DFT results

With HSE06, we obtain for LaHf2Ni in P4/mmm a unit-cell volume (Z = 1) of 86.84 Å³.

With r²SCAN, we obtain for HfAu3 in Pmmn a unit-cell volume (Z = 2) of 143.2 Å³ and a volume per atom of 17.90 Å³.

Calculations on LiBC4P4 in P-43m with r²SCAN yield a unit-cell volume of 282.4 Å³ and a number of formula units Z of 1.

Calculations on CsCuCl3 (cesium copper trichloride) in C222_1 with PBEsol yield a unit-cell volume of 1030 Å³ and a number of formula units Z of 8.